Compound, Space group, Case, Functional, Remark, Result
HgVTeO6, No. 15, -, r²SCAN, -, volume 13.3 Å³ per atom
Cs3ZnI5, No. 62, -, r²SCAN+rVV10, -, gap slope with pressure 16.1 meV/GPa; calculated gap slope with log volume -0.19 eV; calculated least direct gap slope with log volume -0.19 eV; hydrostatic bulk modulus 11.9 GPa
Ba2ZrTiO6, No. 225, niobium atom occupying a titanium lattice site, HSE06, further charges may be stable, transition level above valence band (+1/0) 3.78 eV; transition level below conduction band (+1/0) 0.09 eV
CeEr2YN4, P2/m, -, HSE06, 4f levels left out, calculated band gap 0.00 eV